First-principles data

Ni2MoNbTi4 (P4/mmm, #123); r2SCAN; C33 248.0 GPa; C44 50.78 GPa; VRH Poisson's ratio 0.359; polycrystalline P-wave velocity 5.722 km/s; polycrystalline transverse sound velocity 2.685 km/s; Debye temperature (elastic) 365.6 K
Zn4Au2Sr (P42/mnm, #136); r2SCAN; lowest antisite pair formation energy 0.47 eV
SrCa(CO3)2 (Pmc21); r2SCAN + spin-orbit coupling; r²SCAN energy gap with spin-orbit interaction 5.49 eV
AlZn2Pt5 (Pbam, #55); r2SCAN; magnitude of the Al quadrupole coupling constant 7.04 MHz; highest ν_NQR(Al) 2.04 MHz